First-principles data

compound	symmetry	functional	remark	result
tetragonal ZrFeSi	No. 129	DFT (r2SCAN)	-	net moment 2.38 μB/formula unit
monoclinic MoP<sub>3</sub>	No. 11	DFT (r2SCAN)	-	magnetic moment per formula unit 0.00 μB
rhombohedral ZnFeCr<sub>3</sub>AlSe<sub>8</sub>	No. 160	vdW-DF2	not the ground state	net moment 12.81 μB/formula unit
mitrofanovite Pt<sub>3</sub>Te<sub>4</sub>	-	DFT-PBE	-	total spin moment per formula unit 0.00 μB
LiBaZn3As3	R3m	r²SCAN+rVV10	-	net magnetic moment per formula unit 0.00 μB
MgAgAlSb2	P-4m2	DFT (r2SCAN)	-	magnetic moment 0.00 μB per formula unit
cubic LiGa<sub>4</sub>PbAs<sub>3</sub>	No. 215	DFT (r2SCAN)	-	net magnetic moment per formula unit 0.00 μB
rhombohedral SrYAlTiO<sub>6</sub>	No. 146	DFT (r2SCAN)	-	total magnetic moment 0.00 μB/formula unit
orthorhombic Rb<sub>2</sub>S (rubidium sulfide)	No. 62	DFT (r2SCAN)	-	magnetic moment per formula unit 0.00 μB
MnSnF6	Fm-3m	r²SCAN+U	-	total magnetic moment 0.00 μB per formula unit
hexagonal V<sub>5</sub>Si<sub>3</sub>B	No. 193	DFT (r2SCAN)	-	total magnetic moment 0.00 μB per formula unit
tetragonal Ta<sub>4</sub>Rh<sub>9</sub>Pt<sub>7</sub>	No. 123	DFT (r2SCAN)	the magnetic order is undecided	total spin moment 0.39 μB per formula unit
monoclinic Ag<sub>10</sub>W<sub>3</sub>O<sub>14</sub>	No. 3	DFT (r2SCAN)	-	magnetic moment per formula unit 0.00 μB
orthorhombic ZnHfSiO<sub>4</sub>F<sub>2</sub>	No. 33	DFT (r2SCAN)	-	magnetic moment per formula unit 0.00 μB
tetragonal Fe<sub>2</sub>CoBeSi<sub>2</sub>	No. 139	DFT (r2SCAN)	-	total magnetic moment per formula unit 0.00 μB
triclinic Fe<sub>4</sub>(OH)<sub>12</sub>·H<sub>2</sub>O	No. 1	r²SCAN+U	-	total spin moment 0.00 μB/formula unit